Calculated properties

GaRhMn in P63/mmc, #194; r2SCAN; Ga 4p electron count per atom (filled states) 2.4; band center ε_4p − EF of occupied Ga states -3.57 eV